According to r2SCAN+rVV10, C₆H₄BrHgNO₂ in C2/c has a B/G ratio of 2.46, a speed of longitudinal sound waves of 2.75 km s⁻¹, a S-wave velocity V_S of 1.41 km s⁻¹, an average elastic wave velocity v_m of 1.58 km s⁻¹, a θ_Debye of 204 K and a minimum phonon thermal conductivity of 0.58 W/m-K.
According to r²SCAN, U₃CuCs₂O₁₂ in R-3m has an abs(m_spin) on Cu (SOC) of 0.92 μB and a total spin magnetic moment with spin-orbit coupling of 1.82 μB per formula unit.
According to r2SCAN+rVV10, C₁₀H₁₆N₆S in P-1 has a S 3p orbital occupancy per atom of 4.4 and an occupied S 3p band centre relative to the VBM of -1.26 eV.
At the r²SCAN level, double perovskite TaNdSr₂O₆ shows an elastic constant C44 of 70.4 GPa, an elastic constant C55 of 60.0 GPa, an elastic constant C66 of 82.1 GPa, an elastic constant C15 of -2.1 GPa, an elastic constant C25 of 12.2 GPa and an elastic constant C35 of -13.6 GPa.
According to r2SCAN+rVV10, BaBS₃ in P1 has a formation energy per atom of -1.28 eV per atom.
According to r²SCAN, SnPd₄Mn in C2/m has an abs(m_spin) on Mn (SOC) of 4.15 μB.
At the HSE level, Nb₂La₅O₁₂ in C2/m shows a high-frequency dielectric constant ε_∞ of 4.55, a real part of the refractive index of 2.13, a linear birefringence of 0.405, a sub-bandgap reflectance of 0.131 and an α_e of 38.4 Å³ per formula unit.
Experiment gives LiYMo2O8 (scheelite, I41/a) a density of 4.67 g/cm³ (single crystal). At the r²SCAN level, LiYMo₂O₈ (lithium yttrium molybdate) in P-1 shows an energy above the ground-state hull of 7 meV per atom, an atomization energy per atom of 5.91 eV per atom and a ρ_calc of 4.44 g/cc.
At the r²SCAN level, LiGaH4 in Cmcm shows an effective electron mass in the c direction of 0.45 m0, an electron effective mass m_e* along the b direction of 0.52 m0 and an electron effective mass m_e* along the a direction of 1.2 m0.
At the PET-OMat-S (machine-learned potential) level, gupeiite (triiron silicide) (-2.4% axial strain along [001] at fixed cross-section) shows a strain energy E_s of 5.648 meV per atom and a uniaxial stress (tension positive) of -7.206 GPa.
At the HSE level, ThCu₂Ba₂Te₅ in C2/m shows a computed energy band gap of 0.81 eV.
According to AM05, Cs₂Ge₃Te₅ in C2/m (remark: doubtful: the gap is so narrow that the bands may be crossed or inverted) has a computed lowest direct band-gap energy E_dir of 0.138 eV.
At the r2SCAN with HSE06 band edges level, a Znᵢ center in ZnSO₄ (zinc sulfate) in Pnma (remark: further charges may be stable; By its imaginary polar vibration the perfect crystal would distort at 0 K, and these numbers are for the undistorted form) shows a zero-phonon line (ZPL) for hole capture at q = 0 of 4.63 eV, an E_rel (h⁺ capture at q = 0) of 2.32 eV, a mean energy of the phonons coupled to hole capture by a centre of charge 0 of 42 meV, a lower bound on the HR factor for hole capture at charge 0 of 55.0, a classical nonradiative hole-trapping barrier (defect charge 0 before capture) of 0.58 eV and a photoluminescence peak energy for radiative recombination of a valence-band hole with the defect in charge state 0 of 2.32 eV.
At the r²SCAN level, CrNaKO₄ in P3m1 shows an energy above the ground-state hull of 18 meV per atom, an atomization energy per atom of 4.49 eV per atom and a ρ_calc of 2.80 g/cc.
At the r²SCAN level, YScPt4Si2 in Amm2 shows a Fermi-level DOS projected onto Y 4d orbitals (per eV per Y atom) of 0.27, a Fermi-level DOS projected onto Sc 3d orbitals (per eV per Sc atom) of 0.37, a Fermi-level DOS projected onto Pt 5d orbitals (per eV per Pt atom) of 0.13 and a Fermi-level DOS projected onto Si 3p orbitals (per eV per Si atom) of 0.29.
At the r²SCAN level, PtW₃Ta₄ in Pmmm shows a Ta 5d orbital occupancy per atom of 3.9, a centroid of the occupied Ta 5d PDOS (E_F = 0) of -2.65 eV, a W 5d orbital occupancy per atom of 5.1, a centroid of the occupied W 5d PDOS (E_F = 0) of -2.29 eV, a Pt 5d orbital occupancy per atom of 8.7 and a centroid of the occupied Pt 5d PDOS (E_F = 0) of -4.67 eV.
At the r²SCAN level, NaPuO₅As in C2/c shows a plutonium site moment of 3.47 μB.
According to r²SCAN, a (10-10)-oriented Al₃Th surface in P6₃/mmc (terminated by Th over Al) has a directionally averaged tensile surface stress of 0.1 N/m.
At the r²SCAN level, Ac3Pa2N5S2 in I4/mmm shows an energy above the ground-state hull of 33 meV per atom, an atomization energy per atom of 6.41 eV per atom, a ρ_calc of 8.78 g/cc and a formation enthalpy with spin-orbit coupling of -1.984 eV per atom.
According to r2SCAN+rVV10 with HSE06 band edges, a V_Sr center in In₂Sr₃P₄ in Pnnm (Wyckoff site 4g, x = 0.29, y = 0.2, z = 0, growth conditions minimizing the defect's E_form) (remark: further charges may be stable) has a defect formation energy at the valence band maximum (q = -1) of 3.07 eV and a defect formation energy at the valence band maximum (q = -2) of 3.28 eV.
At the r²SCAN level, Zn₂Cu₃Y in Cmmm shows a formation energy per atom of -0.29 eV per atom.
According to HSE, BaS₂ (barium disulfide) in Immm has a high-frequency dielectric constant ε_∞ of 4.22, a real part of the refractive index of 2.05, a linear birefringence of 0.281, a sub-bandgap reflectance of 0.119 and an α_e of 11.1 Å³ per formula unit.
According to r²SCAN, BiSrBa₂O₆ in P-31c has an average Bader charge of Ba of 1.59 e, an average Bader charge of Sr of 1.63 e, an average Bader charge of Bi of 2.55 e and an average Bader charge of O of -1.23 e.
At the r²SCAN level, ZrAl3-type Pd₃Mg shows a pressure derivative of the highest mode frequency of 3.9 cm-1/GPa, a Grüneisen parameter of the highest-frequency mode of 2.19, a lowest mode Grüneisen constant from 50 cm-1 upwards of 1.9 and a B of 143 GPa.
According to r2SCAN with HSE06 band edges, a Nb_Hf center in ordered Hf₀.₇₅Zr₀.₂₅O₂ in P-1 (Wyckoff 2i, at 0.22 0.21 0.98 in direct coordinates) (remark: further charges may be stable) has a charge-state transition level (0/−) referenced to the VBM of 4.25 eV.
At the r²SCAN level, CuTaF6 in R-3 shows an E(VB) − E(VB−1) of 0.00 eV.
At the r2SCAN + SOC level, ordered MgHf₀.₅Ti₀.₅N₂ in P2/m (remark: The undoped crystal's own electrons and holes change the coefficient by 10 μV/K or more up to 10¹⁸ per cm³ at 900 K, and the second set's often at heavier doping and lower temperature too. Those values hang on the gap, and on giving electrons and holes the same relaxation time. r2SCAN usually makes a gap too narrow. HSE06 gives these bands a gap of 1.54 eV) shows a thermoelectric power of the undoped crystal at 600 K with density-of-states scattering of -197 μV/K and a thermoelectric power of the undoped crystal at 900 K with density-of-states scattering of -200 μV/K.
At the r²SCAN level, the (11-2) surface of Co3Ni7 in C2/m (ending in Co3Ni7 over Co3Ni7) shows a surface energy per unit area of 2.18 J m-2.
According to r2SCAN+U, NpInFeO₆ in P4₂nm has an energy above the ground-state hull of 17 meV per atom and a ρ_calc of 7.42 g/cc.
According to r²SCAN, monoclinic beta-molybdenum trioxide (T = 600 K) has a cutoff frequency for 50% of the phonon heat transport in 100 nm grains of 123 cm^-1 and a cutoff frequency for 90% of the phonon heat transport in 100 nm grains of 709 cm^-1.
According to r²SCAN, Co73Ge13Zr9B5 metallic glass (remark: a learned potential made the glass) has a volumetric mass density of 8.388 g/cc and an energy of formation from the elements of -0.013 eV per atom.
According to r2SCAN+rVV10, GdTl₉Te₆ in I4/m has a mean Bader atomic volume of thallium of 29.3 Å^3, a mean Bader atomic volume of gadolinium of 19.1 Å^3 and a mean Bader atomic volume of tellurium of 39.5 Å^3.